r²SCAN predicts that PtCr4Mo (No. 216) (remark: metallic, and in good metals electrons carry most of the heat) has a longitudinal sound velocity v_L of 5.56 km s⁻¹, a transverse speed of sound of 3.02 km s⁻¹, a Debye velocity of 3.37 km s⁻¹, a Debye temperature of 430 K and a theoretical minimum κ_L of 1.2 W/(m K).
r²SCAN gives Sn2Rh2Mg7 (No. 71) (remark: metallic, and in good metals electrons carry most of the heat) a longitudinal sound velocity v_L of 4.61 km s⁻¹, a transverse speed of sound of 2.38 km s⁻¹, a Debye velocity of 2.66 km s⁻¹, a Debye temperature of 294 K and a theoretical minimum κ_L of 0.72 W/(m K).